Calculated properties

At the DFT (r2SCAN) level, Tl2OsO2F4 (C2/m) shows an E_f of -1.72 eV atom⁻¹.

According to r2SCAN+rVV10 with HSE06 band edges, a film of NdMg₂(111) on MgS(100) (remark: this method failed a lab check: a barrier's change between two metals on one substrate; 4f levels left out) has an E_c − E_F at the interface of 0.887 eV and an E_F − E_v at the interface of 2.95 eV.